Computed values

crystal & symmetry & method & theoretical band gap [eV] \\
\hline
hexagonal Al$_{3}$IrSi$_{2}$Y$_{3}$ & No. 189 & r²SCAN & 0.00 \\
CsPbBiI$_6$ & P312, #149 & HSE & 3.25 \\